Computed values

r2SCAN+rVV10 predicts that Hg3Te2Se in Imm2 has a visible light transmission (VLT) at 10 nm film thickness of 38 %, a −ε$_1$/ε$_2$ at 633 nm of 0.00, a power reflection coefficient at 633 nm of 40 %, a variation of reflectance R with polarisation at 633 nm of 2 points and a CIELAB a* − b* of -6.5.